First-principles data

Crystal	Space group	Theory	Remark	Calculated band gap [eV]	experiment
CuAu-I Ga0.5Al0.5As	-	GW (G₀W₀@r2SCAN)	-	2.09	-
Sm3BeCrS7	P63	r2SCAN meta-GGA	4f levels left out	1.46	-
LaNiSb	P63/mmc	HSEsol+SOC	-	0.00	-
NiPt3Te8	C2/m	HSE06 hybrid DFT	-	0.00	-
Ag2BeSiS4	Pc	HSE06 hybrid DFT	-	3.55	-
C6H12O6	P-1	HSE06 hybrid DFT	-	7.07	-
Ca3IrIn	Fmmm	r2SCAN meta-GGA	-	0.00	-
La6SiSb2Se3	C2/m	r2SCAN+rVV10	-	0.00	-
BaSrSc2S6	Cm	GLLB-SC	-	3.62	-
Na2TcO4F	I41/amd	r2SCAN meta-GGA	-	3.30	-
lithium gallium oxide	I-42d	HSE06 hybrid DFT	-	5.03	LiGaO2 (Pna21): band gap = 5.2 eV
La2Ir2Sn	C2/c	HSE06 hybrid DFT	-	0.00	-